First-principles data

rhombohedral Hf₃Mn₇Fe₂ intermetallic [R-3m]
functional: DFT (r2SCAN)
sizes of spin moments (with spin-orbit coupling, Fe): 1.90 μB

amorphous Sn71Hf29 oxide
functional: r2SCAN+rVV10
remark: a learned potential made the glass
density: 7.340 g/cm³
Young's modulus: 123.314 GPa
mean coordination of the cations: 6.089
mean bond length: 2.080 Å
formation energy: -2.300 eV/atom

trigonal sodium thorium arsenide (Na₂ThAs₂) [P-3m1], (10-11) facet, 6.9 Å film
functional: DFT (PBEsol)
surface ionization energy: 3.02 eV

CaLa2Cr2Ti2O12 [C2]
functional: r2SCAN+U
hole mass (along b): 2.9 m_e
hole mass (along a): 3.8 m_e
hole mass (along c): 26 m_e

cubic yttrium sesquicarbide [I-43d], holes
functional: r2SCAN + spin-orbit coupling
remark: The undoped crystal's own electrons and holes change the coefficient by 10 μV/K or more up to 10²¹ per cm³ at 300 K, up to 10²¹ at 600 K and up to 10²¹ at 900 K, and the second set's often at heavier doping and lower temperature too. Those values, of which some even have their sign reversed, hang on the overlap, and on giving electrons and holes the same relaxation time. r2SCAN can close a real gap. HSE06 gives these bands no gap
Seebeck coefficient at 600 K (doping 1e+18 per cm³): -15 μV/K
Seebeck coefficient at 600 K (doping 1e+19 per cm³): -15 μV/K
Seebeck coefficient at 600 K (doping 1e+20 per cm³): -12 μV/K
Seebeck coefficient at 600 K (doping 1e+21 per cm³): 19 μV/K

orthorhombic Fe₁₃Zn₃ intermetallic [Amm2]
functional: PBEsol+DMFT at 600 K with a fixed double counting
magnetic ions' share of the states at the poorer edge of the gap by DMFT, taken as 0 if there is no gap or a wide band sets it: 0.00 %
mean lasting moment of the Fe atoms by DMFT: 1.83 μB

monoclinic copper magnesium oxide (Cu₂MgO₄) [P2/c]
functional: DFT (r2SCAN)
volume: 10.9 Å³ per atom

tetragonal Ni₇Pd₉ intermetallic [I4/mmm]
functional: hybrid DFT (HSE06)
remark: doubtful: the run may have ended in a false, metastable or unconverged electronic or spin state
energy of formation: -0.19 eV per atom

amorphous Si79N16H5 at 2.418 g/cm³
functional: r2SCAN with HSE06's shift
remark: a learned potential made the glass; this method failed a lab check: refractive index
refractive index at 633 nm: 3.791

orthorhombic SrMg₂Au intermetallic [Cmcm]
functional: DFT (r2SCAN)
electron phonon coupling lambda: 0.29
three lowest branches share of lambda: 21 %
superconducting temperature: 0.00 K
superconducting temperature anisotropic: 0.00 K
Sommerfeld coefficient with phonon enhancement: 6.3 mJ/(K² mol of formula units)
states of both spins at Fermi level: 0.52 per eV per atom

tetragonal ScCu₂ intermetallic [I4/mmm]
functional: revPBE+D3
lattice constant a: 3.214 Å
lattice constant c: 8.198 Å

orthorhombic RbAuUTeSe₂ [Cmcm]
functional: r2SCAN+rVV10
sizes of spin moments (with spin-orbit coupling, U): 1.92 μB

hexagonal RhSCl [P6₃mc]
functional: hybrid DFT (HSE06)
mean hole mass within the layers in HSE06: 2.33 mₑ

orthorhombic Ge₄TeSe₃ [Pmn2₁], substitutional arsenic impurity at the selenium site
functional: a hydrogen-like model (on r2SCAN+rVV10's band mass)
remark: a hydrogen-like estimate
defect's acceptor level, above the valence-band top: 0.00 eV
defect's deepest level, from the nearer band edge: 0.00 eV

orthorhombic Cu₂HgSnSe₂S₂ [Fmm2]
functional: DFT (r2SCAN)
mean distance from S to its 4 nearest neighbours: 2.417 Å

monoclinic In₂O(TeO₃)₂ [C2/c]
functional: DFT (r2SCAN)
mean Bader basin volume (In): 12.3 Å³
mean Bader basin volume (Te): 19.3 Å³
mean Bader basin volume (O): 15.4 Å³

cubic sodium silver bromide (Na₆AgBr₈) [Fm-3m]
functional: r2SCAN+rVV10
interband ε2 (0.5 eV): 0.36
interband ε2 (0.75 eV): 0.01
interband ε2 (1 eV): 1.7
interband ε2 (1.25 eV): 1.2
interband ε2 (1.5 eV): 1.2
interband ε2 (2 eV): 1.2

monoclinic InGaAl₂BSb₅ [Cm]
functional: DFT (r2SCAN)
energy of formation: -0.04 eV per atom

monoclinic magnesium zinc telluride (MgZn₂Te₃) [Cm]
functional: hybrid DFT (HSE06)
energy relative to the Cc order: 3.081 meV/atom

Ca3LaV4O12 [Pm]
functional: r2SCAN+U
remark: metallic, and in good metals electrons carry most of the heat
bulk over shear modulus: 1.88
longitudinal sound speed: 8.16 km/s
transverse sound speed: 4.55 km/s
mean sound speed: 5.06 km/s
Debye temperature: 676 K
minimum lattice thermal conductivity: 1.9 W/(m K)

trigonal Pd₂Tl₃ intermetallic [P-3m1], -2.4% biaxial strain in the (10-10) plane, other dimensions held
functional: hybrid DFT (HSE06)
lowest optical phonon at the zone centre (negative if imaginary): 61.79 cm⁻¹

SrFePuN3 [P21/m]
functional: DFT (r2SCAN)
energy above hull: 38 meV/atom
cohesive energy: 4.93 eV/atom
density: 7.45 g/cm³
formation energy with spin-orbit coupling: -0.952 eV/atom

tetragonal Nb₂Co₃Al₃ intermetallic [P4mm]
functional: revTPSS
density of states within about 0.2 eV of the Fermi level: 0.713 states/eV per atom

Bi₂Te₀.₇₃₃Se₂.₂₆₇ [R-3m], disordered solid solution
functional: r2SCAN+rVV10
mean nearest neighbour distances (Bi–Te): 3.12 Å
mean nearest neighbour distances (Bi–Se): 2.98 Å

trigonal rubidium sodium lead arsenide (RbNaPb₂As₂) [P3m1]
functional: r2SCAN+rVV10
mean phonon frequency (Rb): 75 cm-1
mean phonon frequency (Na): 133 cm-1
mean phonon frequency (Pb): 72 cm-1
mean phonon frequency (As): 139 cm-1

monoclinic sodium calcium manganese chloride (NaCaMnCl₅) [C2/c]
functional: r2SCAN+U+rVV10
energy above hull: 73 meV/atom
density: 2.26 g/cm³

Cd2At3Br [Pmm2]
functional: r2SCAN+rVV10 shifted to the HSE06 gap
calculated onset above band gap: 0.17 eV
onset of direct absorption at 10 per μm: 3.32 eV
direct absorption at 589 nm: 0.64 per μm
efficiency of an ideal solar cell 0.5 μm thick by direct absorption: 18.1 %

orthorhombic Hg₅S₃Te₂ [Imm2]
functional: DFT (r2SCAN)
energy of formation: -0.20 eV per atom

monoclinic tantalum vanadium oxide (TaVO₅) [P2₁/c], substitutional titanium impurity at the tantalum site, site 4e at 0.44 0.75 0.8, in the growth that favours it most
functional: r2SCAN with HSE06 band edges
formation energy with Fermi level in mid gap: 1.00 eV

cubic CoCu₇ intermetallic [Fm-3m]
functional: DFT (r2SCAN)
remark: not the ground state; doubtful
lowest optical phonon at the zone centre (negative if imaginary): 118.0 cm⁻¹

IrV2O5 [Cc]
functional: r2SCAN+U
net moment: 0.38 μB per atom

Y2Fe3Si5 [Ibam]
functional: DFT (r2SCAN)
states at the Fermi level: 0.29 per eV per atom